First-principles data

B2 Fe1 Ge1 O6 (P-1) by r²SCAN+U -> elastic constant (C45) 13.5 GPa, elastic constant (C46) -11.2 GPa, elastic constant (C56) -2.0 GPa
Fe5 Ni2 Pt1 (I4/mmm) by r²SCAN -> elastic constant (C11) 219 GPa, elastic constant (C12) 213 GPa, elastic constant (C13) 147 GPa, elastic constant (C33) 268 GPa, elastic constant (C44) 61.9 GPa, elastic constant (C66) 118 GPa
Al1 Ba4 Nb1 O8 (Cmmm) by r²SCAN -> elastic constant (C44) 43.2 GPa, elastic constant (C55) 47.5 GPa, elastic constant (C66) 42.1 GPa
Pd9 Pt1 Zn2 (P4/mmm) by r²SCAN -> elastic constant (C11) 222 GPa, elastic constant (C12) 170 GPa, elastic constant (C13) 161 GPa, elastic constant (C33) 220 GPa, elastic constant (C44) 71.5 GPa, elastic constant (C66) 76.0 GPa
Al1 Mg3 Zn1 (C2/m) by r²SCAN -> elastic constant (C55) 24.2 GPa, elastic constant (C66) 29.2 GPa, elastic constant (C15) -4.6 GPa, elastic constant (C25) -2.9 GPa
ordered CoAs0.25P0.75 (Pm) by r²SCAN -> elastic constant (C11) 350 GPa, elastic constant (C12) 127 GPa, elastic constant (C13) 116 GPa, elastic constant (C22) 316 GPa, elastic constant (C23) 125 GPa, elastic constant (C33) 290 GPa
Y5GeSe5 (C2/m) by r²SCAN+rVV10 -> elastic constant (C46) 0.1 GPa
Ag1 Ba6 Cu1 (P-31c) by r²SCAN -> elastic constant (C11) 19.0 GPa, elastic constant (C12) 6.8 GPa, elastic constant (C13) 5.9 GPa, elastic constant (C33) 22.8 GPa, elastic constant (C44) 5.4 GPa, elastic constant (C15) -0.7 GPa
In1 Ni1 O6 Sr3 (C2/c) by r²SCAN+U -> elastic constant (C46) -11.3 GPa
Al1 K3 P2 (P-1) by r²SCAN+rVV10 -> elastic constant (C44) 12.3 GPa, elastic constant (C55) 13.4 GPa, elastic constant (C66) 10.1 GPa, elastic constant (C14) 2.2 GPa, elastic constant (C15) 0.3 GPa, elastic constant (C16) 4.7 GPa
F6 Fe1 Hg3 O2 (R-3m) by r²SCAN+U+rVV10 -> elastic constant (C11) 140 GPa, elastic constant (C12) 82.6 GPa, elastic constant (C13) 47.6 GPa, elastic constant (C33) 114 GPa, elastic constant (C44) 13.3 GPa, elastic constant (C14) 1.5 GPa
O1 Sb2 Te2 (C2/m) by r²SCAN+rVV10 -> elastic constant (C11) 51.6 GPa, elastic constant (C12) 6.2 GPa, elastic constant (C13) 4.9 GPa, elastic constant (C22) 98.2 GPa, elastic constant (C23) 22.5 GPa, elastic constant (C33) 52.8 GPa